First-principles data

1. KTcF6 (R-3, #148): r2SCAN+rVV10 (remark: the magnetic order is undecided) magnetic moment per atom 0.2 μB/atom
2. ordered Mg0.5Zn0.5Cl2 (C2/m, #12), free-standing 2D crystal, 2 monolayers: DFT (LDA) cleaving energy 0.2 J m⁻²
3. CaNi4Ge2 (I4/mcm, #140): DFT (r2SCAN) crystallographic density Dx 7.07 g/cm^3, ΔE vs. competing phases 28 meV per atom, energy of cohesion 4.45 eV atom⁻¹, total density of states (TDOS) at EF 0.52 per eV per atom
4. La2CuNiO6 (C2/m): r2SCAN+U crystallographic density Dx 7.22 g/cm^3, ΔE vs. competing phases 24 meV per atom, total density of states (TDOS) at EF 0.10 per eV per atom
5. CuAu-ordered Ga0.5Al0.5As: hybrid DFT (HSE06) calculated minimum direct band gap 1.82 eV
6. α-MoB2 (P6/mmm, #191): DFT (r2SCAN) formation energy from the elements -0.3 eV atom⁻¹ [experimental value: formation enthalpy -96.2 kJ/mol (hexagonal, 298 K)]
7. tetragonal TlInSe2, element: Tl: a learned potential, harmonic, on a structure that the potential relaxed and DFT didn't lowest Γ-point optical phonon frequency from a machine-learned potential (negative if imaginary) 24 cm^-1, ML-potential frequency of the top Gamma-point phonon excluding the LO shift 240 cm^-1, lowest cell-doubling zone-boundary phonon frequency (MLIP, imaginary modes shown as negative) 17 cm^-1, wavenumber of the largest imaginary mode from a machine-learned force field (written as negative, 0 if absent) 0 cm^-1, highest phonon wavenumber calculated with a machine-learning force field 240 cm^-1, mean phonon frequency ⟨ω⟩ (MLIP) 108 cm^-1
8. NiIrO4 (I41md): r2SCAN+U magnetic moment per atom 0.2 μB/atom